Simulation summary

[r²SCAN+rVV10] hexagonal NbN(101̄0)/Hf(101̄1), lattice match 3: work of separation W_sep = 4.01 J/m^2, shortest distance across the interface = 2.02 Å, work function difference (film minus the substrate) = 1.52 eV
[r²SCAN+rVV10] Sb₂S₃(100)/AgAlTe₂(101): work of separation W_sep = 0.234 J/m^2, shortest distance across the interface = 2.37 Å, dipole-induced potential shift at the interface = -0.442 eV